calcium nickel rhodium oxide (Ca<sub>2</sub>NiRhO<sub>6</sub>) in P2<sub>1</sub>/c by r²SCAN+U → electron effective mass along b 2.1 m0, electron mass in a direction 23° away from the perpendicular to the b–c plane 5.0 m0, effective mass of electrons at an angle of 4° to [10−1] 28 m0
iridium thallium lead hydride (IrTlPbH<sub>6</sub>) in P3m1 by r2SCAN meta-GGA → m<sub>e</sub>* in the ab plane 0.79 m0, electron effective mass along c 1.3 m0